crystal	symmetry	system	functional	remark	result
orthorhombic NbFeGe	No. 62	(001) surface plane, thickness t = 10.5 Å	PBEsol+SOC	-	density of states N(E) averaged over approximately EF ± 0.2 eV 0.829 states/eV per atom; maximum local spin moment 2.460 μB; maximum absolute local orbital moment 0.085 μB
tetragonal Ba2SnO4(001)/cubic CsPbF3(100) stack	-	-	r2SCAN+rVV10	-	ideal work of separation (W_sep) 0.68 J/m²; minimum interfacial distance 2.30 Å; interfacial dipole energy -1.04 eV
monoclinic CoRhAs2S2	No. 4	-	HLE17	doubtful	harmonic average of the effective mass of holes over crystal directions 0.444 m_e
tetragonal PbLa2ZnS5	No. 140	-	r²SCAN	-	net magnetic moment μ 0.00 μB per atom
Na3Fe(PO4)2	C2/c	-	HSE06	-	theoretical energy band gap 3.84 eV
orthorhombic TmCrB4	No. 55	-	r²SCAN	-	DOS at EF 0.034 per eV per atom
Fe7Pt	Cmmm	-2% biaxial strain in the (010) plane	PBEsol	doubtful	elastic strain energy 13.40 meV per atom
tetragonal GaCrGeO6	No. 102	temperature: 300 K	r2SCAN+U	-	median free path ℓ of the phonons that carry heat 27 nm; median speed of heat-carrying phonons 4.4 km/s; median τph (heat carriers) 5.4 ps